rev-vdW-DF2 run on B2 TiRu (space group No. 221) finished: unit cell volume (Z = 1) = 28.72 Å³
r²SCAN run on CsInO₂ (space group No. 129) finished: cell volume = 162.6 Å³, number of atoms in the cell = 8
rMS-RPBEl run on rhombohedral BaBiO₃ (space group No. 148) finished: unit-cell volume (hexagonal axes) = 513.8 Å³, number of atoms in the cell = 30, volume per atom = 17.13 Å³
CHGNet 0.3.0 (machine-learned potential) run on ilmenite-type MnSnO₃ finished: unit-cell volume (hexagonal axes) = 378.0 Å³, number of atoms in the cell = 30, volume per atom = 12.60 Å³
PET-MAD-S 1.6 (machine-learned potential) run on Ta₂Pt (space group No. 140) finished: unit cell volume (Z = 4) = 211.9 Å³, volume per atom = 17.66 Å³
r²SCAN run on LiMn₃O₆ (space group No. 12) finished: cell volume V = 212.6 Å³, number of atoms in the cell = 20
r2SCAN+U run on Ti₄W₆O₂₅ (space group No. 63) finished: cell volume (Z = 4) = 2395 Å³
r2SCAN+rVV10 run on NbOS (space group No. 129) finished: unit cell volume (Z = 2) = 77.58 Å³